[r²SCAN] MgAgAs-type ErPtSb: Cv(50 K) = 32.7 J/(mol K), Cv(100 K) = 58.5 J/(mol K), Cv(200 K) = 70.2 J/(mol K), Cv(298 K) = 72.6 J/(mol K), Cv(600 K) = 74.4 J/(mol K), Cv(1000 K) = 74.7 J/(mol K)